formula & space group & system & functional & remark & result \\
\hline
beta-Cl3NY2 & - & at 600 kelvin & r2SCAN meta-GGA & - & lattice contribution to the thermal conductivity along a within one grain of size 100 nm 0.59 W/mK; lattice contribution to the thermal conductivity along b within one grain of size 100 nm 3.1 W/mK; c-axis lattice thermal conductivity of a single 100 nm grain 0.98 W/mK \\
Al2SSi & I-42d & at 300 kelvin & r2SCAN meta-GGA & - & lattice contribution to the thermal conductivity along a within one grain of size 100 nm 12 W/mK; lattice contribution to the thermal conductivity along b within one grain of size 100 nm 12 W/mK; c-axis lattice thermal conductivity of a single 100 nm grain 11 W/mK \\
AsNSr2Zn & P21/m & at 300 kelvin & r2SCAN meta-GGA & - & lattice contribution to the thermal conductivity along a within one grain of size 100 nm 2.2 W/mK; lattice contribution to the thermal conductivity along b within one grain of size 100 nm 4.0 W/mK; c-axis lattice thermal conductivity of a single 100 nm grain 1.8 W/mK \\
LiNiO8Rb5Si2 & C2/c & at 300 kelvin & r²SCAN+U & - & lattice contribution to the thermal conductivity along a within one grain of size 100 nm 1.0 W/mK; lattice contribution to the thermal conductivity along b within one grain of size 100 nm 0.52 W/mK; c-axis lattice thermal conductivity of a single 100 nm grain 0.77 W/mK \\
RhSiTe3 & R-3 & at 300 kelvin & r²SCAN+rVV10 & - & lattice contribution to the thermal conductivity along a within one grain of size 100 nm 8.8 W/mK; lattice contribution to the thermal conductivity along b within one grain of size 100 nm 8.8 W/mK; c-axis lattice thermal conductivity of a single 100 nm grain 0.62 W/mK \\
Ca2O6SbY & R-3 & at 300 kelvin & r2SCAN meta-GGA & - & lattice contribution to the thermal conductivity along a within one grain of size 100 nm 3.3 W/mK; lattice contribution to the thermal conductivity along b within one grain of size 100 nm 3.3 W/mK; c-axis lattice thermal conductivity of a single 100 nm grain 2.5 W/mK \\
O1-NiO2 & - & at 300 kelvin & r²SCAN+U+rVV10 & - & lattice contribution to the thermal conductivity along a within one grain of size 100 nm 140 W/mK; lattice contribution to the thermal conductivity along b within one grain of size 100 nm 140 W/mK; c-axis lattice thermal conductivity of a single 100 nm grain 2.2 W/mK \\
CuMnTeS & R3m & at 300 K & r2SCAN meta-GGA & metallic, and in good metals electrons carry most of the heat; the lattice part leaves out scattering by electrons, so may be too high & lattice contribution to the thermal conductivity along a within one grain of size 100 nm 3.5 W/mK; lattice contribution to the thermal conductivity along b within one grain of size 100 nm 3.5 W/mK; c-axis lattice thermal conductivity of a single 100 nm grain 2.8 W/mK \\
Ag2In2SeS3 & C2 & at 300 K & r²SCAN+rVV10 & - & lattice contribution to the thermal conductivity along a within one grain of size 100 nm 0.53 W/mK; lattice contribution to the thermal conductivity along b within one grain of size 100 nm 0.42 W/mK; c-axis lattice thermal conductivity of a single 100 nm grain 0.48 W/mK \\
MgO6TeZr & P-31c & at 600 kelvin & r2SCAN meta-GGA & - & lattice contribution to the thermal conductivity along a within one grain of size 100 nm 2.3 W/mK; lattice contribution to the thermal conductivity along b within one grain of size 100 nm 2.3 W/mK; c-axis lattice thermal conductivity of a single 100 nm grain 1.5 W/mK \\
In2SnSiP4 & Fmm2 & at 300 K & r2SCAN meta-GGA & metallic, and in good metals electrons carry most of the heat; the lattice part leaves out scattering by electrons, so may be too high & lattice contribution to the thermal conductivity along a within one grain of size 100 nm 4.1 W/mK; lattice contribution to the thermal conductivity along b within one grain of size 100 nm 3.8 W/mK; c-axis lattice thermal conductivity of a single 100 nm grain 3.3 W/mK \\
BaV3O8 & P21/m & at 300 K & r²SCAN+U & - & c-axis lattice thermal conductivity of a single 100 nm grain 0.87 W/mK \\
AsGa3Se3 & Cm & at 600 kelvin & r²SCAN+rVV10 & - & lattice contribution to the thermal conductivity along a within one grain of size 100 nm 2.0 W/mK; lattice contribution to the thermal conductivity along b within one grain of size 100 nm 4.0 W/mK; c-axis lattice thermal conductivity of a single 100 nm grain 1.9 W/mK \\
AgLa3S7Si & P63 & at 300 kelvin & r2SCAN meta-GGA & - & lattice contribution to the thermal conductivity along a within one grain of size 100 nm 1.1 W/mK; lattice contribution to the thermal conductivity along b within one grain of size 100 nm 1.1 W/mK; c-axis lattice thermal conductivity of a single 100 nm grain 2.8 W/mK \\
BiMoO8PRb2 & Ibca & at 300 kelvin & r2SCAN meta-GGA & - & lattice contribution to the thermal conductivity along a within one grain of size 100 nm 0.74 W/mK; lattice contribution to the thermal conductivity along b within one grain of size 100 nm 0.77 W/mK; c-axis lattice thermal conductivity of a single 100 nm grain 0.54 W/mK \\
ErNaO2 & R-3m & at 600 kelvin & r2SCAN meta-GGA & - & lattice contribution to the thermal conductivity along a within one grain of size 100 nm 4.7 W/mK; lattice contribution to the thermal conductivity along b within one grain of size 100 nm 4.7 W/mK; c-axis lattice thermal conductivity of a single 100 nm grain 1.6 W/mK \\
BaSrRhO3 & C2/m & at 600 K & r2SCAN meta-GGA & metallic, and in good metals electrons carry most of the heat; the lattice part leaves out scattering by electrons, so may be too high & lattice contribution to the thermal conductivity along a within one grain of size 100 nm 1.7 W/mK; lattice contribution to the thermal conductivity along b within one grain of size 100 nm 3.0 W/mK; c-axis lattice thermal conductivity of a single 100 nm grain 1.5 W/mK \\
BaO5PtSm2 & P4/mbm & at 600 kelvin & r2SCAN meta-GGA & - & lattice contribution to the thermal conductivity along a within one grain of size 100 nm 1.6 W/mK; lattice contribution to the thermal conductivity along b within one grain of size 100 nm 1.6 W/mK; c-axis lattice thermal conductivity of a single 100 nm grain 2.0 W/mK \\
GeNaS7Sm3 & P63 & at 600 kelvin & r2SCAN meta-GGA & - & lattice contribution to the thermal conductivity along a within one grain of size 100 nm 0.86 W/mK; lattice contribution to the thermal conductivity along b within one grain of size 100 nm 0.86 W/mK; c-axis lattice thermal conductivity of a single 100 nm grain 1.2 W/mK \\
BaEu2O5Zn & Pnma & at 300 kelvin & r2SCAN meta-GGA & - & lattice contribution to the thermal conductivity along a within one grain of size 100 nm 1.7 W/mK; lattice contribution to the thermal conductivity along b within one grain of size 100 nm 2.5 W/mK; c-axis lattice thermal conductivity of a single 100 nm grain 1.6 W/mK \\
Ca2Al2Se5 & P-3m1 & at 600 K & r²SCAN+rVV10 & - & lattice contribution to the thermal conductivity along a within one grain of size 100 nm 4.0 W/mK; lattice contribution to the thermal conductivity along b within one grain of size 100 nm 4.0 W/mK; c-axis lattice thermal conductivity of a single 100 nm grain 0.43 W/mK \\
AsFeNi2O6 & R3 & at 600 kelvin & r²SCAN+U & - & lattice contribution to the thermal conductivity along a within one grain of size 100 nm 4.9 W/mK; lattice contribution to the thermal conductivity along b within one grain of size 100 nm 4.9 W/mK; c-axis lattice thermal conductivity of a single 100 nm grain 4.5 W/mK \\
S3Sc2 & Pnma & at 300 kelvin & r2SCAN meta-GGA & - & lattice contribution to the thermal conductivity along a within one grain of size 100 nm 2.2 W/mK; lattice contribution to the thermal conductivity along b within one grain of size 100 nm 1.7 W/mK; c-axis lattice thermal conductivity of a single 100 nm grain 1.8 W/mK \\
CrO7P2Sr & P21/c & at 300 kelvin & r²SCAN+U & - & lattice contribution to the thermal conductivity along a within one grain of size 100 nm 1.8 W/mK; lattice contribution to the thermal conductivity along b within one grain of size 100 nm 2.1 W/mK; c-axis lattice thermal conductivity of a single 100 nm grain 2.0 W/mK \\
GaO6RhZn3 & R3m & at 300 kelvin & r2SCAN meta-GGA & - & lattice contribution to the thermal conductivity along a within one grain of size 100 nm 21 W/mK; lattice contribution to the thermal conductivity along b within one grain of size 100 nm 21 W/mK; c-axis lattice thermal conductivity of a single 100 nm grain 4.7 W/mK \\
O5Pb2Te & C2/c & at 300 kelvin & r2SCAN meta-GGA & - & lattice contribution to the thermal conductivity along a within one grain of size 100 nm 1.1 W/mK; lattice contribution to the thermal conductivity along b within one grain of size 100 nm 1.1 W/mK; c-axis lattice thermal conductivity of a single 100 nm grain 1.7 W/mK \\
AgCrO6Te & Cc & at 300 kelvin & r2SCAN meta-GGA & - & lattice contribution to the thermal conductivity along a within one grain of size 100 nm 5.4 W/mK; lattice contribution to the thermal conductivity along b within one grain of size 100 nm 4.9 W/mK; c-axis lattice thermal conductivity of a single 100 nm grain 2.2 W/mK \\
HgMgSe2 & Cm & at 300 kelvin & r²SCAN+rVV10 & - & lattice contribution to the thermal conductivity along a within one grain of size 100 nm 0.46 W/mK; lattice contribution to the thermal conductivity along b within one grain of size 100 nm 0.98 W/mK; c-axis lattice thermal conductivity of a single 100 nm grain 0.45 W/mK \\
Ca2TaN3 & Cmc21 & at 600 K & r2SCAN meta-GGA & - & lattice contribution to the thermal conductivity along a within one grain of size 100 nm 3.8 W/mK; lattice contribution to the thermal conductivity along b within one grain of size 100 nm 3.9 W/mK; c-axis lattice thermal conductivity of a single 100 nm grain 6.3 W/mK \\
AlGd3NiS7 & P63 & at 300 kelvin & r2SCAN meta-GGA & - & lattice contribution to the thermal conductivity along a within one grain of size 100 nm 1.0 W/mK; lattice contribution to the thermal conductivity along b within one grain of size 100 nm 1.0 W/mK; c-axis lattice thermal conductivity of a single 100 nm grain 1.7 W/mK \\
stibiocolumbite (NbO4Sb) & - & at 600 kelvin & r2SCAN meta-GGA & - & lattice contribution to the thermal conductivity along a within one grain of size 100 nm 1.6 W/mK; lattice contribution to the thermal conductivity along b within one grain of size 100 nm 1.2 W/mK; c-axis lattice thermal conductivity of a single 100 nm grain 1.5 W/mK \\
Ba3P6Si4 & P21/m & at 600 kelvin & r2SCAN meta-GGA & - & lattice contribution to the thermal conductivity along a within one grain of size 100 nm 0.83 W/mK; lattice contribution to the thermal conductivity along b within one grain of size 100 nm 0.53 W/mK; c-axis lattice thermal conductivity of a single 100 nm grain 0.44 W/mK \\